Computed values

AcPaS4 in P4/mmm by r2SCAN+rVV10 -> isochoric heat capacity (50 K) 42.0 J/(mol K), isochoric heat capacity (100 K) 89.4 J/(mol K), isochoric heat capacity (200 K) 127.8 J/(mol K), isochoric heat capacity (298 K) 139.2 J/(mol K), isochoric heat capacity (600 K) 147.0 J/(mol K), isochoric heat capacity (1000 K) 148.8 J/(mol K)
Al4SiC4 in P63mc by r2SCAN -> isochoric heat capacity (50 K) 4.5 J/(mol K), isochoric heat capacity (100 K) 33.3 J/(mol K), isochoric heat capacity (200 K) 97.2 J/(mol K), isochoric heat capacity (298 K) 141.3 J/(mol K), isochoric heat capacity (600 K) 196.2 J/(mol K), isochoric heat capacity (1000 K) 213.3 J/(mol K)
FeIr3 in Pm-3m by r2SCAN -> isochoric heat capacity (50 K) 31.2 J/(mol K), isochoric heat capacity (100 K) 69.2 J/(mol K), isochoric heat capacity (200 K) 90.4 J/(mol K), isochoric heat capacity (298 K) 95.2 J/(mol K), isochoric heat capacity (600 K) 98.8 J/(mol K), isochoric heat capacity (1000 K) 99.2 J/(mol K)
grattarolaite (Fe3O3(PO4)) in R3m by r2SCAN+U -> isochoric heat capacity (50 K) 28 J/(mol K), isochoric heat capacity (100 K) 76 J/(mol K), isochoric heat capacity (200 K) 148 J/(mol K), isochoric heat capacity (298 K) 191 J/(mol K), isochoric heat capacity (600 K) 244 J/(mol K), isochoric heat capacity (1000 K) 263 J/(mol K)